DFT results

tetragonal Au2Cu2Sn (I4mm), palladium substituting for gold (10-fold site), 1 in 10 | HSE06 | DOS within ~0.4 eV of E_F: 0.253 states/eV per atom
orthorhombic Nb2MoCr (Imma) | r²SCAN | Nb 4d PDOS per atom integrated over occupied states: 4.2 | niobium 4d band centre (filled states only, Fermi level at zero): -2.15 eV | Mo 4d PDOS per atom integrated over occupied states: 5.3 | molybdenum 4d band centre (filled states only, Fermi level at zero): -2.21 eV | Cr 3d PDOS per atom integrated over occupied states: 5.1 | chromium 3d band centre (filled states only, Fermi level at zero): -1.49 eV
zinc-blende beryllium sulfide (F-43m) | HSEsol | mean atomic volume: 14.1 Å3/atom
tetragonal BiAl2S4 (P4/nnc), nitrogen substituting for sulfur | r2SCAN with HSE06 band edges (remark: further charges may be stable) | trap level E_t − E_v (+/-): 0.80 eV | trap depth E_c − E_t (+/-): 2.57 eV
Mg5PdAg4 (P4/mmm) | r²SCAN | second-order elastic constant C11: 98.2 GPa | second-order elastic constant C12: 63.9 GPa | second-order elastic constant C13: 67.4 GPa | second-order elastic constant C33: 86.1 GPa | second-order elastic constant C44: 55.9 GPa | second-order elastic constant C66: 50.0 GPa
triclinic zinc pyrovanadate (P-1) | r²SCAN | heat of formation: -2.23 eV/atom
hexagonal KNa2 (P63/mmc) | r²SCAN | lightness in the CIE L*a*b* color space: 96 | CIELAB red-green coordinate a*: 0.00 | b* (CIELAB color): 1 | C*: 1
CaLa5In4 (P4/mmm) | r²SCAN | Ca 3d partial density of states at the Fermi level per eV per Ca atom: 0.53 | La 5d partial density of states at the Fermi level per eV per La atom: 0.91 | La 4f partial density of states at the Fermi level per eV per La atom: 0.097 | In 5s partial density of states at the Fermi level per eV per In atom: 0.045 | In 5p partial density of states at the Fermi level per eV per In atom: 0.38
hexagonal CaAg2Zn3 (P6/mmm) | r²SCAN | mean atomic volume: 18.4 Å3/atom
trigonal YFeSbO6 (P312) | r2SCAN+U | Sb 5p PDOS per atom integrated over occupied states: 1.0 | VBM-referenced center of mass of the occupied Sb 5p partial DOS: -4.75 eV | O 2p PDOS per atom integrated over occupied states: 5.0 | VBM-referenced center of mass of the occupied O 2p partial DOS: -2.72 eV
Ca2N/single-layer MoSe2 | r2SCAN+rVV10 with HSE06 band edges (remark: this method failed a lab check: a barrier's change between two contacts, against spectra) | Φ_Bn: 0.534 eV | Φ_Bp: 1.271 eV
monoclinic Na2Pd(NO3)4 (P21/c) | r²SCAN | second-order elastic constant C11: 36.6 GPa | second-order elastic constant C12: 18.1 GPa | second-order elastic constant C13: 10.7 GPa | second-order elastic constant C22: 41.5 GPa | second-order elastic constant C23: 19.4 GPa | second-order elastic constant C33: 42.0 GPa